r²SCAN gives Au4InGaSn2 [Imma] an electronic density of states N(E_F) with SO coupling of 0.43 per eV per atom.
r2SCAN+rVV10 predicts that SnTe3Y4 [#139] has an electronic density of states N(E_F) with SO coupling of 0.39 per eV per atom.
r²SCAN gives IrMg4Zn2 [#166] an electronic density of states N(E_F) with SO coupling of 0.24 per eV per atom and a cohesive energy with SOC of 2.52 eV atom⁻¹.
r2SCAN+rVV10 gives Cs4H6Os [#229] an electronic density of states N(E_F) with SO coupling of 0.42 per eV per atom.
r²SCAN predicts that InPd4Sb [#62] has an electronic density of states N(E_F) with SO coupling of 0.25 per eV per atom.
r²SCAN predicts that Ag2Au4CaSn [#166] has an electronic density of states N(E_F) with SO coupling of 0.24 per eV per atom.
r²SCAN gives Cr2Pt4Rh3 [#12] an electronic density of states N(E_F) with SO coupling of 1.13 per eV per atom and a cohesive energy with SOC of 5.04 eV atom⁻¹.
r²SCAN predicts that Bi2Hf4V [#140] has an electronic density of states N(E_F) with SO coupling of 0.71 per eV per atom.
r²SCAN gives AuMgSr2 [#38] an electronic density of states N(E_F) with SO coupling of 0.65 per eV per atom.
r²SCAN gives LaNi2Pt3 [#191] an electronic density of states N(E_F) with SO coupling of 0.76 per eV per atom and a cohesive energy with SOC of 5.44 eV atom⁻¹.
r²SCAN gives Hf6MnTe2 [#189] an electronic density of states N(E_F) with SO coupling of 0.51 per eV per atom.
r²SCAN gives Ag3SnZn [#11] an electronic density of states N(E_F) with SO coupling of 0.30 per eV per atom.